Crystal & Symmetry & Case & Functional & Remark & Result \\
\hline
Ga$_5$As$_3$Se$_3$ & Pmm2 & Mg substitutional on Ga (MgGa), 2g (0, 0.34, 0.01) & r2SCAN+rVV10 with HSE06 band edges & further charges may be stable & emission bandwidth at 300 K for electron capture by a center of charge 0 0.32 eV \\
Cu$_2$Sc$_3$S$_3$ & I4/mmm & - & r²SCAN & - & V/N 17.0 Å³ per atom \\